Simulation summary

* GaRhLa [P6_3/mmc]: GGA-PBEsol volume of the conventional unit cell (6 atoms) 128.1 Å³
* LaAuAl4Si2 [R-3m]: r²SCAN volume of the conventional unit cell (hexagonal axes) 490.1 Å³, number of atoms in the cell 24, volume per atom 20.42 Å³
* AlCrY2C [P4/mmm]: r²SCAN volume of the conventional unit cell 97.40 Å³, number of formula units Z 1, volume per atom 19.48 Å³
* TlCaO6Cl [P312]: r²SCAN volume of the conventional unit cell (Z = 1) 114.3 Å³
* TaAlC2 [P4/mmm]: r2SCAN+rVV10 volume of the conventional unit cell 41.68 Å³, number of formula units Z 1
* CsHF [C2/m]: vdW-DF3-opt1 volume of the conventional unit cell (Z = 4) 258.9 Å³
* MoTaSSe3 [P3m1]: r2SCAN+D3(BJ) volume of the conventional unit cell 123.7 Å³, number of formula units Z 1
* Pd3P2S8 [P-3m1]: PET-OMat-S+D3(BJ) (machine-learned potential) volume of the conventional unit cell (13 atoms) 281.4 Å³, volume per atom 21.65 Å³
* MgSrF4 [Cmc2_1]: PBE0 volume of the conventional unit cell (24 atoms) 323.8 Å³, volume per atom 13.49 Å³
* Cu2MgSiS4 [I-42m]: GGA-PBEsol volume of the conventional unit cell (Z = 2) 292.0 Å³
* Cs2HI [P4/mbm]: GGA-PBE volume of the conventional unit cell (Z = 2) 357.1 Å³, volume per atom 44.63 Å³
* InBaGe [C2/m]: r²SCAN volume of the conventional unit cell (Z = 4) 358.0 Å³, volume per atom 29.83 Å³
* CdCaBaSb2 [Cmc2_1]: r2SCAN+rVV10 volume of the conventional unit cell 677.0 Å³, number of atoms in the cell 20
* L12 MnPt3 [Pm-3m]: GGA-PBE volume of the conventional unit cell 60.53 Å³, number of atoms in the cell 4
* Al2BNAs2 [Cm]: r²SCAN volume of the conventional unit cell (Z = 2) 182.5 Å³, volume per atom 15.21 Å³
* AgScS2 [P-42_1m]: TM volume of the conventional unit cell (8 atoms) 150.9 Å³, volume per atom 18.87 Å³
* Sc4SiTe3 [P2/c]: r²SCAN volume of the conventional unit cell (Z = 2) 391.2 Å³, volume per atom 24.45 Å³
* CsCl-type RhFe: AM05 volume of the conventional unit cell 25.97 Å³, number of atoms in the cell 2
* NiAg3Cl8 [P-3]: r2SCAN+U volume of the conventional unit cell 290.5 Å³, number of atoms in the cell 12
* Cu2CoY8 [C2/m]: r²SCAN volume of the conventional unit cell 569.1 Å³, number of atoms in the cell 22
* VBaNa2O4F [I4/mcm]: r²SCAN volume of the conventional unit cell (36 atoms) 513.7 Å³, volume per atom 14.27 Å³
* cubic SrF2 [Fm-3m]: MACE-MPA-0 (machine-learned potential) volume of the conventional unit cell (12 atoms) 203.6 Å³, volume per atom 16.97 Å³
* Pt3Pd [Fm-3m]: EAM (force field) volume of the conventional unit cell 247.2 Å³, number of formula units Z 4
* AsSeCl [P3m1]: rev-vdW-DF2 volume of the conventional unit cell 72.08 Å³, number of atoms in the cell 3
* Al2PtBa [R3m]: GGA-PBEsol volume of the conventional unit cell (hexagonal axes) 297.5 Å³, number of atoms in the cell 12, volume per atom 24.79 Å³
* KN3 [R-3m]: PET-OMat-S (machine-learned potential) volume of the conventional unit cell (hexagonal axes, 12 atoms) 255.5 Å³
* Li2GeWO6 [P4/m]: PET-MAD-S 1.6 (machine-learned potential) volume of the conventional unit cell 100.6 Å³, number of formula units Z 1
* Ca3Sr2BaAs6 [R32]: PET-MAD-S 1.6+D3(BJ) (machine-learned potential) volume of the conventional unit cell (hexagonal axes) 1046 Å³, number of atoms in the cell 36
* AlB5N6 [Amm2]: GFN1-xTB (tight binding) (remark: doubtful: it relaxed to a cell whose proportions differ from the given one's by over 8%) volume of the conventional unit cell (24 atoms) 262.2 Å³, volume per atom 10.93 Å³
* CrCoRaO4 [Cc]: r²SCAN volume of the conventional unit cell (Z = 4) 455.6 Å³, volume per atom 16.27 Å³
* K3NpO6H2 [Pccn]: r²SCAN volume of the conventional unit cell 718.1 Å³, number of atoms in the cell 48, volume per atom 14.96 Å³
* Ga3InN4 [Cm]: GFN1-xTB (tight binding) volume of the conventional unit cell 222.4 Å³, number of formula units Z 2